compound & space group & method & bulk modulus B$_{0}$ [GPa] \\
\hline
YPdAl$_{3}$ & Pnma & DFT (r2SCAN) & 99 \\
NaMgAs & P4/nmm & r2SCAN+rVV10 & 37 \\
Ca3SO6 & R-3 & DFT (PBEsol) & 137 \\
RuRh$_{7}$ & Fm$\bar{3}$m & DFT (r2SCAN) & 290 \\
HfTi$_{3}$Mo$_{2}$Ge$_{4}$ & Amm2 & PET-OMat-S (machine-learned potential) & 153 \\
ZnGeN$_{2}$ & P$\bar{4}$m2 & DFT (r2SCAN) & 190 \\
K5Ni6O12 & P1 & r2SCAN+U & 46 \\
TiAgCu4 & F-43m & PET-MAD-S 1.6 (machine-learned potential) & 132 \\
Mg$_{2}$GaCr$_{3}$S$_{8}$ & R$\bar{3}$m & DFT (r2SCAN) & 86 \\
ZrSe$_{2}$ & P2$_{1}$/m & PET-OMAD-S (machine-learned potential) & 69 \\
Ag$_{6}$Al & R$\bar{3}$ & EAM (force field) & 99 \\
Cu$_{2}$CoO$_{2}$(BO$_{3}$) & P2$_{1}$/c & r2SCAN+U & 162 \\